Calculated properties

compound	symmetry	method	result	experiment
ordered CsBa₀.₅Sr₀.₅I₃	P2₁/c, No. 14	r2SCAN+rVV10	volumetric mass density 4.13 g/cm^3; formation energy with respect to competing phases 38 meV/atom; crystal binding energy relative to isolated atoms 3.36 eV/atom	-
cubic antiperovskite Ca₃GeO	-	r²SCAN	volumetric mass density 3.33 g/cm^3; formation energy with respect to competing phases -20 meV/atom; crystal binding energy relative to isolated atoms 4.34 eV/atom	-
MgCu₂Ge	Fm3̄m, No. 225	r²SCAN	volumetric mass density 6.64 g/cm^3; formation energy with respect to competing phases 165 meV/atom; crystal binding energy relative to isolated atoms 3.34 eV/atom; DOS at the Fermi level 0.20 per eV per atom	-
K3Ni4Co2Te6	Immm	r²SCAN	volumetric mass density 5.63 g/cm^3; formation energy with respect to competing phases 61 meV/atom; crystal binding energy relative to isolated atoms 3.38 eV/atom; DOS at the Fermi level 0.51 per eV per atom	-
CaMgFeAs₂	P3m1, No. 156	r²SCAN	volumetric mass density 4.13 g/cm^3; crystal binding energy relative to isolated atoms 3.61 eV/atom	-
BaMg₂Pb₂	P4/nmm, No. 129	GGA-PBE	volumetric mass density 6.37 g/cm^3; formation energy with respect to competing phases -42 meV/atom; crystal binding energy relative to isolated atoms 2.54 eV/atom; DOS at the Fermi level 0.25 per eV per atom	density 6.5 g/cm³ (CaBe2Ge2 type, measured density)
LiPdPtZn	F4̄3m, No. 216	r²SCAN	volumetric mass density 11.60 g/cm^3; crystal binding energy relative to isolated atoms 3.83 eV/atom; DOS at the Fermi level 0.172 per eV per atom	-
CaMgAg	Pnma	GGA-PBE	volumetric mass density 3.77 g/cm^3; formation energy with respect to competing phases -49 meV/atom; crystal binding energy relative to isolated atoms 2.28 eV/atom; DOS at the Fermi level 0.54 per eV per atom	-
CsIBr2	Pbam	r2SCAN+rVV10	volumetric mass density 4.27 g/cm^3; crystal binding energy relative to isolated atoms 2.39 eV/atom	CsIBr2 (phase not stated): density 4.25 g/cm³ (orthorhombic)
Cs₂NaRhF₆	Fm3̄m, No. 225	GGA-PBEsol	volumetric mass density 5.11 g/cm^3	-
thortveitite-type In₂Ge₂O₇	-	r²SCAN	volumetric mass density 5.66 g/cm^3; formation energy with respect to competing phases -4 meV/atom; crystal binding energy relative to isolated atoms 4.79 eV/atom	-
LuAcO₂Cl₂	Pmc2₁, No. 26	r²SCAN	volumetric mass density 7.17 g/cm^3; crystal binding energy relative to isolated atoms 6.06 eV/atom	-
K₂CaGeCl₆	Fm3̄m, No. 225	r2SCAN+rVV10	volumetric mass density 2.30 g/cm^3; formation energy with respect to competing phases 95 meV/atom; crystal binding energy relative to isolated atoms 3.59 eV/atom	-
La₄Pb₃	I4̄3d, No. 220	r²SCAN	volumetric mass density 7.99 g/cm^3; formation energy with respect to competing phases -33 meV/atom; crystal binding energy relative to isolated atoms 4.30 eV/atom; DOS at the Fermi level 0.05 per eV per atom	-
Na₃Te	Pm3̄m, No. 221	GGA-PBE	volumetric mass density 2.84 g/cm^3; formation energy with respect to competing phases 173 meV/atom; crystal binding energy relative to isolated atoms 1.95 eV/atom; DOS at the Fermi level 0.68 per eV per atom	-
CeYSc2O6	Pmn21	r2SCAN+U	volumetric mass density 5.42 g/cm^3; formation energy with respect to competing phases 13 meV/atom	-
LiIn₂SbO₆	R3, No. 146	r²SCAN	volumetric mass density 6.36 g/cm^3; formation energy with respect to competing phases 51 meV/atom; crystal binding energy relative to isolated atoms 4.41 eV/atom	-
VCl₂·2H₂O	C2/m, No. 12	r2SCAN+U+rVV10	volumetric mass density 2.39 g/cm^3; formation energy with respect to competing phases -25 meV/atom	-
NaNiGaF6	P312	r2SCAN+U	volumetric mass density 3.96 g/cm^3; formation energy with respect to competing phases 0 meV/atom	-
ScRhP	P6̄2m, No. 189	GGA-PBE	volumetric mass density 6.50 g/cm^3; formation energy with respect to competing phases 10 meV/atom; crystal binding energy relative to isolated atoms 5.74 eV/atom; DOS at the Fermi level 0.81 per eV per atom	-
ZrPtSn	F4̄3m, No. 216	r²SCAN	volumetric mass density 10.37 g/cm^3; formation energy with respect to competing phases -266 meV/atom	-
RbNiWCl₆	P6̄m2, No. 187	r2SCAN+U+rVV10	volumetric mass density 3.54 g/cm^3; formation energy with respect to competing phases 53 meV/atom	-
Rb₂CuMnCl₆	I4/mmm, No. 139	r2SCAN+U+rVV10	volumetric mass density 3.45 g/cm^3; formation energy with respect to competing phases 3 meV/atom; DOS at the Fermi level 0.03 per eV per atom	-
RuP₄	C2/c, No. 15	r2SCAN+rVV10	volumetric mass density 4.83 g/cm^3; formation energy with respect to competing phases 44 meV/atom; crystal binding energy relative to isolated atoms 4.67 eV/atom	RuP4 (r (CdP4 type), P21/c): density 4.86 g/cm³ (298 K, X-ray density)
CoRu2O4	Fd-3m	r2SCAN+U	volumetric mass density 6.99 g/cm^3; formation energy with respect to competing phases 100 meV/atom; DOS at the Fermi level 0.34 per eV per atom	-
MnCu₂Zn	P4/mmm, No. 123	r²SCAN	volumetric mass density 7.97 g/cm^3; crystal binding energy relative to isolated atoms 3.19 eV/atom; DOS at the Fermi level 0.25 per eV per atom	-
LiFe₃O₅	P2₁, No. 4	r²SCAN	volumetric mass density 3.56 g/cm^3; crystal binding energy relative to isolated atoms 5.00 eV/atom	-
BaTa2Se4	Cmm2	r²SCAN	volumetric mass density 7.70 g/cm^3; crystal binding energy relative to isolated atoms 5.31 eV/atom	-
Sr2LaN2	R-3m	GGA-PBEsol	volumetric mass density 4.69 g/cm^3; DOS at the Fermi level 0.20 per eV per atom	-
stannite Ag₂ZnSnTe₄	-	r2SCAN+rVV10	volumetric mass density 5.98 g/cm^3; formation energy with respect to competing phases 37 meV/atom; crystal binding energy relative to isolated atoms 2.90 eV/atom	-
LaFe₃N₄	I4̄2m, No. 121	r²SCAN	volumetric mass density 6.06 g/cm^3; crystal binding energy relative to isolated atoms 5.06 eV/atom; DOS at the Fermi level 0.185 per eV per atom	-
TiRuSi	P6̄2m, No. 189	r²SCAN	volumetric mass density 6.91 g/cm^3; formation energy with respect to competing phases 37 meV/atom; crystal binding energy relative to isolated atoms 6.10 eV/atom; DOS at the Fermi level 0.57 per eV per atom	-